According to PET-OMat-S (machine-learned potential), MgZnGeSiN4 in P1 has a unit-cell volume of 180.6 Å³ and a number of formula units Z of 2.